We ran r2SCAN+rVV10 on the NbRh3(100)/As2Te3(001) interface and found that its shortest interfacial contact distance is 2.35 Å and its potential step due to the interface dipole is 0.49 eV.
We ran r2SCAN+rVV10 on the LiPb(10-11)/SiO2(001) [P41212] interface and found that its shortest interfacial contact distance is 1.78 Å and its potential step due to the interface dipole is -2.19 eV.
When the HgIn(01-12)/Rb2S(111) interface is calculated with r2SCAN+rVV10, the shortest interfacial contact distance is 2.62 Å and the potential step due to the interface dipole is 2.56 eV.
We ran r2SCAN+rVV10 on the Ti(0001)/Mg2V2O7(010) interface and found that its shortest interfacial contact distance is 1.90 Å and its potential step due to the interface dipole is -0.10 eV.
We ran r2SCAN+rVV10 on the In(110)/In2Ge2O7(010) interface and found that its shortest interfacial contact distance is 2.11 Å and its potential step due to the interface dipole is -0.519 eV.
We ran r2SCAN+rVV10 on P63/mmc Ta2GaC(0001) on C2/c SnNb2O6(100) and found that its shortest interfacial contact distance is 2.15 Å and its potential step due to the interface dipole is 1.60 eV.
When the NiGe(101)/MnO2(110) interface is calculated with r2SCAN+rVV10, the shortest interfacial contact distance is 1.81 Å and the potential step due to the interface dipole is -2.44 eV.
We ran r2SCAN+rVV10 on the K(110)/NaF(100) interface, fit 2 and found that its shortest interfacial contact distance is 3.03 Å and its potential step due to the interface dipole is 1.30 eV.
When the Ta(100)/BaGeO3(001) interface is calculated with r2SCAN+rVV10, the shortest interfacial contact distance is 2.06 Å and the potential step due to the interface dipole is 2.67 eV.
When the TiSi2(001) [Fddd]/LaOF(101) interface is calculated with r2SCAN+rVV10, the shortest interfacial contact distance is 1.91 Å and the potential step due to the interface dipole is 0.78 eV.
When Cmcm ScGe(010) on Fd-3m Ge(110) is calculated with r2SCAN+rVV10, the shortest interfacial contact distance is 2.63 Å and the potential step due to the interface dipole is -1.92 eV.
When Fm-3m Ca(100) on Pm-3m CsCl(110) is calculated with r2SCAN+rVV10, the shortest interfacial contact distance is 2.91 Å.
When the Pd(110)/MgTe2O5(010) interface is calculated with r2SCAN+rVV10, the shortest interfacial contact distance is 2.10 Å and the potential step due to the interface dipole is 0.0166 eV.
When the SrRuO3(100)/SnO2(100) interface is calculated with r2SCAN+rVV10, the shortest interfacial contact distance is 1.91 Å and the potential step due to the interface dipole is -1.86 eV.
When Pnma NiGe(001) on R-3m Bi2Se3(0001) is calculated with r2SCAN+rVV10, the shortest interfacial contact distance is 2.53 Å and the potential step due to the interface dipole is -0.25 eV.
When the Ta2Se(001)/BaNiF6(11-20) interface is calculated with r2SCAN+rVV10, the shortest interfacial contact distance is 2.08 Å and the potential step due to the interface dipole is -3.28 eV.
We ran r2SCAN+rVV10 on F-43m AlP(110) on P6222 CrSi2(10-10) and found that its shortest interfacial contact distance is 2.14 Å.
We ran r2SCAN+rVV10 on the IrGe(001)/HfSiO4(100) interface and found that its shortest interfacial contact distance is 1.93 Å and its potential step due to the interface dipole is 0.268 eV.
We ran r2SCAN+rVV10 on the Nb5Se4(110)/BaAl2Te4(100) interface and found that its shortest interfacial contact distance is 2.97 Å and its potential step due to the interface dipole is -0.09 eV.
When the TbZn(110)/La2SiO5(100) interface is calculated with r2SCAN+rVV10, the shortest interfacial contact distance is 2.29 Å.
We ran r2SCAN+rVV10 on the Cu(111)/Ba3V2O8(0001) interface and found that its shortest interfacial contact distance is 3.11 Å and its potential step due to the interface dipole is 1.45 eV.
When the Pd(110)/GaP(110) interface is calculated with r2SCAN+rVV10, the shortest interfacial contact distance is 2.23 Å and the potential step due to the interface dipole is 0.02 eV.
We ran r2SCAN+rVV10 on the Cu2O(110)/SnF4(001) interface and found that its shortest interfacial contact distance is 1.88 Å and its potential step due to the interface dipole is -2.67 eV.
We ran r2SCAN+rVV10 on the Ru(0001)/CdSnP2(110) interface and found that its shortest interfacial contact distance is 2.26 Å and its potential step due to the interface dipole is 0.53 eV.